Task: estimate the PBE result for Ba3HfSn2O9 (P4/mmm).
Answer: conventional cell volume (15 atoms) 219.6 Å³